Computed values

compound; theory; remark; result
glassy Ge15Sb20Se65; r²SCAN+rVV10; a learned potential made the glass; "mean Born charge (Ge) 2.48 e; mean Born charge (Sb) 2.93 e; mean Born charge (Se) -1.48 e"
amorphous Ge44Zr31Nb18Si7 oxide; r²SCAN+rVV10; a learned potential made the glass; "mean Born charge (Ge) 3.66 e; mean Born charge (Nb) 5.44 e; mean Born charge (O) -2.12 e; mean Born charge (Si) 3.60 e; mean Born charge (Zr) 5.09 e"
amorphous Hf51Si24Y19La6 oxide; r²SCAN+rVV10; a learned potential made the glass; "mean Born charge (Hf) 4.81 e; mean Born charge (La) 4.17 e; mean Born charge (O) -2.27 e; mean Born charge (Si) 3.38 e; mean Born charge (Y) 3.84 e"
glassy Ta0.61Ti0.39O2.305; r²SCAN+rVV10; a learned potential made the glass; "mean Born charge (O) -2.59 e; mean Born charge (Ta) 6.43 e; mean Born charge (Ti) 5.19 e"
glassy Si0.58Ca0.42O1.58; r²SCAN+rVV10; a learned potential made the glass; "mean Born charge (Ca) 2.35 e; mean Born charge (O) -1.76 e; mean Born charge (Si) 3.09 e"
glassy Al0.75P0.25O1.75; r²SCAN+rVV10; a learned potential made the glass; "mean Born charge (Al) 2.81 e; mean Born charge (O) -1.71 e; mean Born charge (P) 3.55 e"